{"formula": "AsMg2P3Sn2", "sg": "C2", "xc": "DFT (r2SCAN)", "total spin moment per formula unit [μB]": 0.00}
{"formula": "As3S6Sc", "sg": "R-3", "xc": "r2SCAN+rVV10", "total spin moment per formula unit [μB]": 0.00}
{"formula": "arsenolite (arsenious oxide)", "sg": "Fd-3m", "xc": "DFT (r2SCAN)", "total spin moment per formula unit [μB]": 0.00}
{"formula": "AlBi2O6Rh", "sg": "R3", "xc": "hybrid DFT (HSE06)", "total spin moment per formula unit [μB]": 0.00}
{"formula": "Ce2O2Sb", "sg": "I4/mmm", "xc": "revPBE", "total spin moment per formula unit [μB]": 1.01}
{"formula": "Al8Sr3", "sg": "Immm", "xc": "DFT (r2SCAN)", "total spin moment per formula unit [μB]": 0.00}
{"formula": "S3SiZn", "sg": "P42/mnm", "xc": "DFT (r2SCAN)", "total spin moment per formula unit [μB]": 0.00}
{"formula": "Sr3MnV2O9", "sg": "P1", "xc": "DFT (r2SCAN)", "remark": "another spin order may be lower", "total spin moment per formula unit [μB]": 5.00}
{"formula": "Cu5F21Li3Na3", "sg": "P321", "xc": "r2SCAN+U", "total spin moment per formula unit [μB]": 0.00}
{"formula": "PdSbSr", "sg": "Pnma", "xc": "DFT (r2SCAN)", "total spin moment per formula unit [μB]": 0.00}
{"formula": "BaCoTaO5", "sg": "C2/c", "xc": "DFT (r2SCAN)", "remark": "other calculations of this phase find no net moment", "total spin moment per formula unit [μB]": 4.0}
{"formula": "LiZn(CO3)(OH)", "sg": "Pmn21", "xc": "hybrid DFT (HSE06)", "total spin moment per formula unit [μB]": 0.00}